- LiPdPtBe in F-43m: DFT-r2SCAN net spin moment 0.0 μB per atom
- MnBaO2 in Cmcm: r2SCAN+rVV10 net spin moment 0.0 μB per atom
- V4TaC5 in I4/m: DFT-r2SCAN net spin moment 0.0 μB per atom
- ZnYGe in P-62m: DFT-PBE net spin moment 0.0 μB per atom
- ZnThPN in R-3m: DFT-PBEsol net spin moment 0.0 μB per atom
- LiBeB2N3 in Cmcm: r2SCAN+rVV10 net spin moment 0.0 μB per atom
- ZnNa2S2 in P-4m2: DFT-r2SCAN net spin moment 0.0 μB per atom
- MoCrB4 in P6/mmm: DFT-r2SCAN net spin moment 0.0 μB per atom
- Li2TeO3 in C2/c: r2SCAN+rVV10 net spin moment 0.0 μB per atom
- NiLuGe3 in Cmmm: DFT-r2SCAN net spin moment 0.0 μB per atom
- Mo2EuNaO8 in I-4m2: DFT-r2SCAN net spin moment 0.0 μB per atom
- Pd3FeH in Pm-3m: DFT-r2SCAN net spin moment 0.0 μB per atom
- Co2PO4F in I41/amd: r2SCAN+rVV10 net spin moment 0.0 μB per atom
- A-type Y2O3 in P-3m1: r2SCAN+rVV10 net spin moment 0.0 μB per atom
- TaCsB2O6 in Cm: r2SCAN+rVV10 net spin moment 0.0 μB per atom
- Rh5NiZr2B2 in I4/mmm: DFT-r2SCAN net spin moment 0.0 μB per atom
- V3SbS6 in Cm: DFT-r2SCAN net spin moment 0.0 μB per atom
- MnCoO2 in R-3m: r2SCAN+U net spin moment 0.0 μB per atom
- SrIn2O4 in Fd-3m: DFT-r2SCAN net spin moment 0.0 μB per atom
- SrInI3 in Cmcm: r2SCAN+rVV10 net spin moment 0.0 μB per atom
- CaRb2O2 in Ibam: r2SCAN+rVV10 net spin moment 0.0 μB per atom
- MoTlO3 in Pm-3m: DFT-r2SCAN net spin moment 0.0 μB per atom
- Ag2Te3Se in P-3m1: r2SCAN+rVV10 net spin moment 0.0 μB per atom
- LiTcN2 in I-42d: DFT-r2SCAN net spin moment 0.0 μB per atom